Simulation summary

Formula & Space group & Functional & Largest instantaneous local moment along one axis by DMFT [μB] & Paramagnet's largest lasting local moment along one axis by DMFT [μB] & Gap of the paramagnet by DMFT [eV] \\
\hline
Ba1 Ca1 Fe4 O8 & P$\bar{3}$1m & PBEsol+DMFT at 600 K, paramagnetic & 4.67 & 4.6 & 3.7 \\